First-principles data

C2 Ca1 Mg1 N4 (C2/m, No. 12), (010) slab, 8.6 Å film by HSE06@PBE => E_vac − E_CBM 1.3 eV
beta-GaAlO3, (110) slab, 8.7 Å film by HSE06@PBE => E_vac − E_CBM 3.7 eV
Bi1 S1 Sb1 Te2, sheet, two layers, parallel, Te over Te by PBE+D3 (remark: doubtful) => E_vac − E_CBM 4.3 eV
4H-Ge, (0001) slab, 20.0 Å film, hydrogen-capped by DFT (LDA) => E_vac − E_CBM 3.5 eV